{"formula": "rocksalt MnN", "xc": "DFT (r2SCAN)", "constant-volume heat capacity at 50 K [J/(mol K)]": 3.0, "constant-volume heat capacity at 100 K [J/(mol K)]": 14.4, "constant-volume heat capacity at 200 K [J/(mol K)]": 32.4, "constant-volume heat capacity at 298 K [J/(mol K)]": 40.4, "constant-volume heat capacity at 600 K [J/(mol K)]": 47.2, "constant-volume heat capacity at 1000 K [J/(mol K)]": 48.8}
{"formula": "Ni7Cu2", "sg": "#189", "case": "(10-10)-oriented surface, 11.7 Å thick film", "xc": "PBEsol+DMFT", "Sommerfeld coefficient γ [mJ/(mol K²)]": 202.14}
{"formula": "YPd7Ge2", "sg": "#139", "xc": "DFT (r2SCAN)", "energy above the convex hull [meV atom⁻¹]": 31, "atomisation energy per atom [eV/atom]": 4.71, "electronic DOS g(EF) [per eV per atom]": 0.27, "γ_band [mJ/(mol K²)]": 6.3, "mass density [g/cm3]": 9.73}
{"formula": "BaSr3Pd", "sg": "#65", "xc": "r2SCAN+rVV10", "energy above the convex hull [meV atom⁻¹]": 5, "atomisation energy per atom [eV/atom]": 2.77, "electronic DOS g(EF) [per eV per atom]": 0.65, "γ_band [mJ/(mol K²)]": 7.65, "mass density [g/cm3]": 3.60}
{"formula": "ScMgCu", "sg": "#189", "xc": "DFT (r2SCAN)", "energy above the convex hull [meV atom⁻¹]": 42, "atomisation energy per atom [eV/atom]": 3.36, "electronic DOS g(EF) [per eV per atom]": 0.82, "γ_band [mJ/(mol K²)]": 5.82, "mass density [g/cm3]": 3.95}
{"formula": "Sr5InGa5", "sg": "#187", "xc": "DFT (r2SCAN)", "energy above the convex hull [meV atom⁻¹]": 49, "atomisation energy per atom [eV/atom]": 2.82, "electronic DOS g(EF) [per eV per atom]": 0.59, "γ_band [mJ/(mol K²)]": 15.3, "mass density [g/cm3]": 4.86}
{"formula": "tetradymite-type Bi2Te2Se", "xc": "r2SCAN+rVV10", "constant-volume heat capacity at 50 K [J/(mol K)]": 74.5, "constant-volume heat capacity at 100 K [J/(mol K)]": 107.5, "constant-volume heat capacity at 200 K [J/(mol K)]": 120.0, "constant-volume heat capacity at 298 K [J/(mol K)]": 122.5, "constant-volume heat capacity at 600 K [J/(mol K)]": 124.0, "constant-volume heat capacity at 1000 K [J/(mol K)]": 124.5}
{"formula": "Pt8In2P", "sg": "#123", "xc": "r2SCAN, harmonic, at constant volume", "r2SCAN harmonic phonon heat capacity at 298 K [J/(mol K)]": 264}
{"formula": "A15 Mo3Sn", "sg": "#223", "xc": "DFT (r2SCAN)", "constant-volume heat capacity at 50 K [J/(mol K)]": 20.0, "constant-volume heat capacity at 100 K [J/(mol K)]": 58.4, "constant-volume heat capacity at 200 K [J/(mol K)]": 86.0, "constant-volume heat capacity at 298 K [J/(mol K)]": 93.2, "constant-volume heat capacity at 600 K [J/(mol K)]": 98.0, "constant-volume heat capacity at 1000 K [J/(mol K)]": 99.2}
{"formula": "CrRu3", "sg": "#59", "xc": "PBEsol+DMFT", "Sommerfeld coefficient γ [mJ/(mol K²)]": 13.068}
{"formula": "ZrS2", "sg": "Fd-3m", "xc": "DFT (LDA)", "average linear CTE at 300 K [ppm/K]": 9.848, "Grüneisen constant γ at 300 K": 0.776, "molar heat capacity at constant pressure and 300 K [J/(mol K)]": 67.95, "entropy at 298.15 K [J/(mol K)]": 84.27, "measured": "ZrS2 (P-3m1): linear thermal expansion coefficient 11.7 10⁻⁶/K (300 to 1273 K), heat capacity 68.8 J/(mol K) (298 K), standard entropy 18.7 cal/(mol K) (298 K)"}
{"formula": "Ca2GaGeN", "sg": "#11", "xc": "DFT (r2SCAN)", "phonon entropy at 50 K [J/(mol K)]": 12.0, "phonon entropy at 100 K [J/(mol K)]": 44.5, "phonon entropy at 200 K [J/(mol K)]": 103.5, "phonon entropy at 298 K [J/(mol K)]": 146.0, "phonon entropy at 600 K [J/(mol K)]": 227.5, "phonon entropy at 1000 K [J/(mol K)]": 290.0}
{"formula": "NbNS", "sg": "Immm", "xc": "PBEsol+DMFT", "Sommerfeld coefficient γ [mJ/(mol K²)]": 2.634}
{"formula": "ErFe2Si2", "sg": "#139", "case": "+2% biaxial (001) strain at constant perpendicular cell length", "xc": "PBEsol+DMFT", "Sommerfeld coefficient γ [mJ/(mol K²)]": 13.930}
{"formula": "Ba3AgIn", "sg": "#63", "xc": "r2SCAN+rVV10", "energy above the convex hull [meV atom⁻¹]": 53, "atomisation energy per atom [eV/atom]": 2.81, "electronic DOS g(EF) [per eV per atom]": 0.74, "γ_band [mJ/(mol K²)]": 8.75, "mass density [g/cm3]": 5.09}
{"formula": "Ti4AuSbN2", "sg": "#187", "xc": "DFT (r2SCAN)", "energy above the convex hull [meV atom⁻¹]": 121, "atomisation energy per atom [eV/atom]": 5.43, "electronic DOS g(EF) [per eV per atom]": 0.96, "γ_band [mJ/(mol K²)]": 18.16, "mass density [g/cm3]": 8.03, "ΔEf with SOC [eV/atom]": -1.149}
{"formula": "Ca2Pd3Ge", "sg": "#166", "xc": "DFT (r2SCAN)", "constant-volume heat capacity at 50 K [J/(mol K)]": 54.0, "constant-volume heat capacity at 100 K [J/(mol K)]": 107.4, "constant-volume heat capacity at 200 K [J/(mol K)]": 136.8, "constant-volume heat capacity at 298 K [J/(mol K)]": 143.4, "constant-volume heat capacity at 600 K [J/(mol K)]": 148.2, "constant-volume heat capacity at 1000 K [J/(mol K)]": 148.8}
{"formula": "V4MoFe", "sg": "#123", "xc": "DFT (r2SCAN)", "energy above the convex hull [meV atom⁻¹]": 0.0, "atomisation energy per atom [eV/atom]": 4.93, "electronic DOS g(EF) [per eV per atom]": 0.61, "γ_band [mJ/(mol K²)]": 8.70, "mass density [g/cm3]": 7.37}
{"formula": "YbCuSb2", "sg": "#129", "xc": "DFT (r2SCAN)", "energy above the convex hull [meV atom⁻¹]": 0.0, "atomisation energy per atom [eV/atom]": 3.37, "electronic DOS g(EF) [per eV per atom]": 0.60, "γ_band [mJ/(mol K²)]": 5.64, "mass density [g/cm3]": 8.75, "ΔEf with SOC [eV/atom]": -0.625}
{"formula": "Ti4MoNi", "sg": "P4/mmm", "xc": "DFT (r2SCAN)", "energy above the convex hull [meV atom⁻¹]": 68, "atomisation energy per atom [eV/atom]": 4.95, "electronic DOS g(EF) [per eV per atom]": 1.37, "γ_band [mJ/(mol K²)]": 19.32, "mass density [g/cm3]": 6.25}
{"formula": "ordered GeTe0.25Se0.75", "sg": "#160", "xc": "r2SCAN+rVV10", "phonon entropy at 50 K [J/(mol K)]": 13.0, "phonon entropy at 100 K [J/(mol K)]": 34.8, "phonon entropy at 200 K [J/(mol K)]": 65.0, "phonon entropy at 298 K [J/(mol K)]": 84.0, "phonon entropy at 600 K [J/(mol K)]": 118.4, "phonon entropy at 1000 K [J/(mol K)]": 143.8}
{"formula": "BaIrCoB2", "sg": "#119", "xc": "PBEsol+DMFT", "Sommerfeld coefficient γ [mJ/(mol K²)]": 4.765}
{"formula": "AgAuIn2O4", "sg": "#187", "xc": "DFT (r2SCAN)", "phonon entropy at 50 K [J/(mol K)]": 30.4, "phonon entropy at 100 K [J/(mol K)]": 76.0, "phonon entropy at 200 K [J/(mol K)]": 152.8, "phonon entropy at 298 K [J/(mol K)]": 212.8, "phonon entropy at 600 K [J/(mol K)]": 337.6, "phonon entropy at 1000 K [J/(mol K)]": 436.0}
{"formula": "amorphous Ge21Se79", "xc": "r2SCAN+rVV10", "remark": "a learned potential made the glass", "lattice vibrational entropy at 300 K [k_B per atom]": 4.98, "phonon zero-point energy [meV atom⁻¹]": 27.4}
{"formula": "Ba2IrAgZn6", "sg": "Fm-3m", "xc": "DFT (r2SCAN)", "energy above the convex hull [meV atom⁻¹]": 94, "atomisation energy per atom [eV/atom]": 2.52, "electronic DOS g(EF) [per eV per atom]": 0.34, "γ_band [mJ/(mol K²)]": 8.1, "mass density [g/cm3]": 6.76, "ΔEf with SOC [eV/atom]": -0.231}
{"formula": "La2Rh2Zn", "sg": "#15", "xc": "DFT (r2SCAN)", "energy above the convex hull [meV atom⁻¹]": 22, "atomisation energy per atom [eV/atom]": 4.77, "electronic DOS g(EF) [per eV per atom]": 0.51, "γ_band [mJ/(mol K²)]": 6.05, "mass density [g/cm3]": 8.29}
{"formula": "ordered CoTe1.5Se0.5", "sg": "#12", "xc": "r2SCAN+rVV10", "energy above the convex hull [meV atom⁻¹]": 40, "atomisation energy per atom [eV/atom]": 3.56, "electronic DOS g(EF) [per eV per atom]": 0.49, "γ_band [mJ/(mol K²)]": 3.48, "mass density [g/cm3]": 7.51, "ΔEf with SOC [eV/atom]": -0.194}
{"formula": "YCoGe2", "sg": "#63", "xc": "PBEsol+DMFT at 600 K with a fixed double counting", "magnetic-ion character at the poorer band edge in DMFT, set to 0 if gapless or if a wide band determines the gap [%]": 0.00, "electronic heat capacity coefficient by DMFT [mJ/(mol K²)]": 5.04}
{"formula": "Na3MoCl6", "sg": "#163", "xc": "r2SCAN+U+rVV10", "phonon entropy at 50 K [J/(mol K)]": 43, "phonon entropy at 100 K [J/(mol K)]": 124, "phonon entropy at 200 K [J/(mol K)]": 257, "phonon entropy at 298 K [J/(mol K)]": 348, "phonon entropy at 600 K [J/(mol K)]": 516, "phonon entropy at 1000 K [J/(mol K)]": 642}
{"formula": "RuPt", "sg": "P4/mmm", "xc": "DFT-PBEsol", "average linear CTE at 300 K [ppm/K]": 7.699, "Grüneisen constant γ at 300 K": 2.543, "molar heat capacity at constant pressure and 300 K [J/(mol K)]": 50.28, "entropy at 298.15 K [J/(mol K)]": 69.18}
{"formula": "Ba2Pt3Ga5", "sg": "#72", "xc": "DFT (r2SCAN)", "energy above the convex hull [meV atom⁻¹]": 30, "atomisation energy per atom [eV/atom]": 4.32, "electronic DOS g(EF) [per eV per atom]": 0.40, "γ_band [mJ/(mol K²)]": 9.4, "mass density [g/cm3]": 9.51, "ΔEf with SOC [eV/atom]": -0.770}
{"formula": "Sc5TiN6", "sg": "C2/m", "xc": "DFT (r2SCAN)", "energy above the convex hull [meV atom⁻¹]": 0.0, "atomisation energy per atom [eV/atom]": 6.61, "electronic DOS g(EF) [per eV per atom]": 0.14, "γ_band [mJ/(mol K²)]": 4.1, "mass density [g/cm3]": 4.50}